Cr2Ni5Ir2 [P-1]; r2SCAN; occupation n_3d per Cr atom: 5.0; normalized first moment of the occupied Cr 3d projected density of states about EF: -2.34 eV; occupation n_3d per Ni atom: 8.8; normalized first moment of the occupied Ni 3d projected density of states about EF: -2.06 eV; occupation n_5d per Ir atom: 8.0; normalized first moment of the occupied Ir 5d projected density of states about EF: -3.75 eV
Na4PaNp3Se8 [R-3m]; r2SCAN+rVV10; occupation n_6d per Pa atom: 2.4; occupation n_5f per Pa atom: 1.9; normalized first moment of the occupied Pa 5f projected density of states about EF: -0.93 eV; occupation n_6d per Np atom: 2.0; occupation n_5f per Np atom: 4.2; normalized first moment of the occupied Np 5f projected density of states about EF: -1.32 eV
MgPdAu2 [I-4m2]; r2SCAN; occupation n_4d per Pd atom: 9.6; normalized first moment of the occupied Pd 4d projected density of states about EF: -2.58 eV; occupation n_5d per Au atom: 9.8; normalized first moment of the occupied Au 5d projected density of states about EF: -4.68 eV
C3H13Cl2N3OPt [P-1]; r2SCAN+rVV10; occupation n_2p per N atom: 3.8; mean energy of the filled nitrogen 2p states measured from the valence band edge: -7.33 eV; occupation n_1s per H atom: 0.6; mean energy of the filled hydrogen 1s states measured from the valence band edge: -7.42 eV; occupation n_5d per Pt atom: 8.6; mean energy of the filled platinum 5d states measured from the valence band edge: -2.32 eV
NbMnCoIr [Pmmm]; r2SCAN; occupation n_4d per Nb atom: 4.3; normalized first moment of the occupied Nb 4d projected density of states about EF: -3.46 eV; occupation n_3d per Mn atom: 5.5; normalized first moment of the occupied Mn 3d projected density of states about EF: -3.11 eV; occupation n_3d per Co atom: 7.7; normalized first moment of the occupied Co 3d projected density of states about EF: -2.66 eV
AgCuTiSe3 [P2_1/m]; r2SCAN; occupation n_4d per Ag atom: 9.9; mean energy of the filled silver 4d states measured from the valence band edge: -4.34 eV; occupation n_3d per Cu atom: 9.7; mean energy of the filled copper 3d states measured from the valence band edge: -2.97 eV; occupation n_3d per Ti atom: 2.7; mean energy of the filled titanium 3d states measured from the valence band edge: -2.97 eV
Sc2Ir5GaB2 [P4/mbm]; r2SCAN; occupation n_4p per Ga atom: 2.4; normalized first moment of the occupied Ga 4p projected density of states about EF: -4.46 eV; occupation n_2p per B atom: 2.6; normalized first moment of the occupied B 2p projected density of states about EF: -5.45 eV
RbHo2Cu3S5 [Cmcm]; r2SCAN; occupation n_4p per Rb atom: 6.0; mean energy of the filled rubidium 4p states measured from the valence band edge: -11.04 eV; occupation n_5d per Ho atom: 2.0; occupation n_3d per Cu atom: 9.7; mean energy of the filled copper 3d states measured from the valence band edge: -1.93 eV; occupation n_3p per S atom: 4.9
MgZr5In6 [C2/m]; r2SCAN; occupation n_4d per Zr atom: 3.2; normalized first moment of the occupied Zr 4d projected density of states about EF: -1.61 eV; occupation n_5s per In atom: 1.1; normalized first moment of the occupied In 5s projected density of states about EF: -6.11 eV; occupation n_5p per In atom: 2.3; normalized first moment of the occupied In 5p projected density of states about EF: -2.84 eV
Cs2ScGaS4 [Fddd]; r2SCAN+rVV10; occupation n_5p per Cs atom: 6.0; mean energy of the filled cesium 5p states measured from the valence band edge: -7.55 eV; occupation n_3d per Sc atom: 1.7; occupation n_4s per Ga atom: 0.9; mean energy of the filled gallium 4s states measured from the valence band edge: -7.24 eV; occupation n_4p per Ga atom: 1.8
NdMnAsO [P4/nmm]; r2SCAN; occupation n_4p per As atom: 4.3; mean energy of the filled arsenic 4p states measured from the valence band edge: -2.71 eV; occupation n_2p per O atom: 4.8; mean energy of the filled oxygen 2p states measured from the valence band edge: -3.83 eV
RbAgHgCl5 [C2/c]; r2SCAN+rVV10; occupation n_3p per Cl atom: 5.6; normalized first moment of the occupied Cl 3p projected density of states about EF: -2.35 eV
β-CoGa; r2SCAN; occupation n_3d per Co atom: 8.0; normalized first moment of the occupied Co 3d projected density of states about EF: -1.80 eV; occupation n_4s per Ga atom: 1.0; normalized first moment of the occupied Ga 4s projected density of states about EF: -7.80 eV; occupation n_4p per Ga atom: 2.4; normalized first moment of the occupied Ga 4p projected density of states about EF: -4.64 eV
In2NpBr6 [P2_1/c]; r2SCAN+U; occupation n_4p per Br atom: 5.3; mean energy of the filled bromine 4p states measured from the valence band edge: -2.08 eV
Sc2Ir3Al9 [C2/c]; r2SCAN; occupation n_3d per Sc atom: 2.0; normalized first moment of the occupied Sc 3d projected density of states about EF: -1.86 eV; occupation n_5d per Ir atom: 8.2; normalized first moment of the occupied Ir 5d projected density of states about EF: -3.36 eV; occupation n_3p per Al atom: 2.2; normalized first moment of the occupied Al 3p projected density of states about EF: -3.75 eV
Y3PtZn3 [Imm2]; r2SCAN; occupation n_4d per Y atom: 2.3; normalized first moment of the occupied Y 4d projected density of states about EF: -1.90 eV; occupation n_5d per Pt atom: 9.1; normalized first moment of the occupied Pt 5d projected density of states about EF: -3.57 eV; occupation n_3d per Zn atom: 9.9; normalized first moment of the occupied Zn 3d projected density of states about EF: -7.33 eV
ScZnGa [P6_3mc]; r2SCAN; occupation n_3d per Sc atom: 2.0; normalized first moment of the occupied Sc 3d projected density of states about EF: -1.92 eV; occupation n_3d per Zn atom: 9.9; normalized first moment of the occupied Zn 3d projected density of states about EF: -7.58 eV; occupation n_4s per Ga atom: 1.4; normalized first moment of the occupied Ga 4s projected density of states about EF: -6.85 eV
Mn2Al [I4/mmm]; r2SCAN; occupation n_3d per Mn atom: 5.8; normalized first moment of the occupied Mn 3d projected density of states about EF: -2.62 eV; occupation n_3p per Al atom: 2.6; normalized first moment of the occupied Al 3p projected density of states about EF: -3.70 eV
Li2CmMo4PoO16 [P-4]; r2SCAN; occupation n_6p per Po atom: 1.6; mean energy of the filled polonium 6p states measured from the valence band edge: -7.22 eV; occupation n_2p per O atom: 4.8; mean energy of the filled oxygen 2p states measured from the valence band edge: -5.10 eV
Hf2TiNi3PdAs4 [Pm]; r2SCAN; occupation n_5d per Hf atom: 3.1; normalized first moment of the occupied Hf 5d projected density of states about EF: -3.35 eV; occupation n_3d per Ti atom: 3.0; normalized first moment of the occupied Ti 3d projected density of states about EF: -2.30 eV; occupation n_3d per Ni atom: 8.9; normalized first moment of the occupied Ni 3d projected density of states about EF: -2.32 eV
Ba6AuI3Br2 [C2/m]; r2SCAN+rVV10; occupation n_5p per Ba atom: 6.0; normalized first moment of the occupied Ba 5p projected density of states about EF: -14.99 eV; occupation n_5d per Au atom: 9.8; normalized first moment of the occupied Au 5d projected density of states about EF: -4.69 eV; occupation n_5p per I atom: 5.7; normalized first moment of the occupied I 5p projected density of states about EF: -5.54 eV
La2Au3Sb [Pmm2]; r2SCAN; occupation n_5d per La atom: 2.1; normalized first moment of the occupied La 5d projected density of states about EF: -2.78 eV; occupation n_4f per La atom: 0.2; normalized first moment of the occupied La 4f projected density of states about EF: -2.04 eV; occupation n_5d per Au atom: 9.6; normalized first moment of the occupied Au 5d projected density of states about EF: -4.87 eV
C2H4N8O2Zn [C2/c]; r2SCAN+rVV10; occupation n_3d per Zn atom: 10; mean energy of the filled zinc 3d states measured from the valence band edge: -3.61 eV; occupation n_2p per C atom: 2.5; mean energy of the filled carbon 2p states measured from the valence band edge: -5.70 eV; occupation n_2p per O atom: 5.1; mean energy of the filled oxygen 2p states measured from the valence band edge: -3.44 eV
BaAg2SnSe4 [I222]; r2SCAN+rVV10; occupation n_5p per Sn atom: 2.1; occupation n_4p per Se atom: 4.8; mean energy of the filled selenium 4p states measured from the valence band edge: -3.43 eV